Simulation summary

r2SCAN predicts that SrIn2SnO6 (R-3) has a rms displacement at 298 K (Sr, c) of 0.074 Å, a rms displacement at 298 K (Sr, perpendicular to c) of 0.100 Å, a rms displacement at 298 K (In, c) of 0.086 Å, a rms displacement at 298 K (In, perpendicular to c) of 0.061 Å, a rms displacement at 298 K (Sn, c) of 0.082 Å and a rms displacement at 298 K (Sn, perpendicular to c) of 0.056 Å. r2SCAN predicts that Mg8Ir2Bi3 (Cmmm) has an electrons per atom (filled shells, Ir 5d) of 8.8, a band centre from the Fermi level (filled shells, Ir 5d) of -2.07 eV, an electrons per atom (filled shells, Bi 6s) of 1.9, a band centre from the Fermi level (filled shells, Bi 6s) of -11.19 eV, an electrons per atom (filled shells, Bi 6p) of 4.3 and a band centre from the Fermi level (filled shells, Bi 6p) of -2.81 eV.